DFT results

monoclinic C₈H₈BrNOTe in C2/c | r²SCAN+rVV10 | magnitude of the N quadrupole coupling constant: 5.93 MHz | highest N NQR frequency: 4.59 MHz | EFG Vzz (Te): 78.1 ×10²¹ V/m² | EFG asymmetry (Te): 0.86 | EFG Vzz (Br): 35.7 ×10²¹ V/m² | EFG asymmetry (Br): 0.05
triclinic C₁₁H₁₂BrClN₂O₂ in P-1 | r²SCAN+rVV10 | magnitude of the Cl quadrupole coupling constant: 4.45 MHz | highest Cl NQR frequency: 2.27 MHz
trigonal Cs₂LiIrCl₆ in P-3m1 | r²SCAN+rVV10 | magnitude of the Li quadrupole coupling constant: 0.022 MHz | highest Li NQR frequency: 0.011 MHz | EFG Vzz (Cl): 18.9 ×10²¹ V/m² | EFG asymmetry (Cl): 0.13 | magnitude of the Cl quadrupole coupling constant: 37.4 MHz | highest Cl NQR frequency: 18.7 MHz
orthorhombic CsSrVF₆ in Imma | r²SCAN+U | magnitude of the Sr quadrupole coupling constant: 62.0 MHz | highest Sr NQR frequency: 9.62 MHz | EFG Vzz (V): -6.55 ×10²¹ V/m² | EFG asymmetry (V): 0.09 | magnitude of the V quadrupole coupling constant: 8.23 MHz | highest V NQR frequency: 1.76 MHz
orthorhombic CsRb₂OCl in Amm2 | r²SCAN+rVV10 | magnitude of the O quadrupole coupling constant: 0.892 MHz | highest O NQR frequency: 0.265 MHz
Sr2Ca(AsO4)2 in R-3m | r2SCAN | magnitude of the Ca quadrupole coupling constant: 4.41 MHz | highest Ca NQR frequency: 0.945 MHz | EFG Vzz (As): -2.30 ×10²¹ V/m² | EFG asymmetry (As): 0.00 | magnitude of the As quadrupole coupling constant: 17.3 MHz | highest As NQR frequency: 8.64 MHz
BaPdGe2 in Cmcm | r2SCAN | magnitude of the Pd quadrupole coupling constant: 52.8 MHz | highest Pd NQR frequency: 14.4 MHz
tetragonal BaO2 in I4/mmm | r2SCAN | magnitude of the O quadrupole coupling constant: 18.1 MHz | highest O NQR frequency: 5.44 MHz